First-principles data

[r2SCAN+rVV10] Si(100) [Fd-3m] deposited on BaO₂(001) [I4/mmm]: separation work = 5.87 J/m^2, shortest distance across the interface = 1.73 Å, interface dipole = 3.70 eV
[r2SCAN+rVV10] Zr₃GeO₈(101) [I-42m] deposited on CaMg₂N₂(0001) [P-3m1]: separation work = 1.93 J/m^2, shortest distance across the interface = 1.92 Å, interface dipole = 0.981 eV
[r2SCAN+rVV10] CaTe(100) [Fm-3m] deposited on ZrO₂(100) [Pca2₁]: separation work = 0.63 J/m^2, shortest distance across the interface = 2.33 Å, interface dipole = -0.43 eV
[r2SCAN+rVV10] RbLaO₂(0001) [R-3m] deposited on HfO₂(101) [P4₂/nmc]: separation work = 0.250 J/m^2, shortest distance across the interface = 3.31 Å, interface dipole = -0.804 eV